- Ba5SbP2 in #140: r2SCAN+rVV10 net magnetic moment μ 0.1 μ_B/atom
- orthorhombic perovskite NaCoF3: r2SCAN+U net magnetic moment μ 0.0 μ_B/atom
- MoFe3 in #225: r2SCAN meta-GGA net magnetic moment μ 1.7 μ_B/atom
- NaCl-type zirconium monosulfide: r2SCAN meta-GGA net magnetic moment μ 0.0 μ_B/atom
- Be3Sb2P4 in #17: r2SCAN+rVV10 net magnetic moment μ 0.0 μ_B/atom
- Si2OS3 in #118: r2SCAN meta-GGA net magnetic moment μ 0.0 μ_B/atom
- LaFe2Ge2 in #139: r2SCAN meta-GGA net magnetic moment μ 1.1 μ_B/atom
- Hf3Fe6H8 in I41/a: DFT (PBEsol) net magnetic moment μ 0.0 μ_B/atom